First-principles data

| Formula | Symmetry | Theory | Result |
|---|---|---|---|
| CsInBr2 | C2/c | LAK | hole effective mass m$_{h}$* harmonically averaged over directions 0.785 m₀ |
| RbLiNp2Te4 | Cmcm | r2SCAN+rVV10 | unsigned quadrupole coupling constant (QCC) of Li 0.048 MHz; frequency of the uppermost Li NQR line 0.025 MHz |
| Hf2TiRh5 | Pbam | DFT (r2SCAN) | ε$_{2}$^inter(0.5 eV) 52; ε$_{2}$^inter(0.75 eV) 60; ε$_{2}$^inter(1 eV) 39; ε$_{2}$^inter(1.25 eV) 32; ε$_{2}$^inter(1.5 eV) 27; ε$_{2}$^inter(2 eV) 23 |
| GeSi7 | P-43m | DFT (r2SCAN) | incompressibility 94 GPa |